V2Tl in I4/mmm by HSE06 -> conventional cell volume (6 atoms) 96.30 Å³
HfPd4Sn3 in R-3m by PBEsol -> conventional cell volume (hexagonal axes) 433.6 Å³, number of formula units Z 3
triclinic Ag2 Al1 Ga1 S2 Te2 in P1 by PBEsol -> conventional cell volume 199.6 Å³, number of atoms in the cell 8
orthorhombic C2 Si2 Sn1 Ta1 in Imm2 by MACE-MPA-0 (machine-learned potential) -> conventional cell volume (12 atoms) 178.0 Å³, volume per atom 14.84 Å³
trigonal V5 W4 in P$\bar{3}$m1 by HISS -> conventional cell volume (9 atoms) 126.9 Å³, volume per atom 14.10 Å³
trigonal C1 Ge1 Pb1 Sn1 in P3m1 by PBEsol -> conventional cell volume (8 atoms) 177.1 Å³
tetragonal In2 N1 O1 Sc4 Zr2 in I4/mmm by r²SCAN -> conventional cell volume (20 atoms) 355.2 Å³, volume per atom 17.76 Å³
hexagonal Nb1 Rh2 in P6$_3$/mmc by r²SCAN+rVV10 -> conventional cell volume 90.26 Å³, number of formula units Z 2, volume per atom 15.04 Å³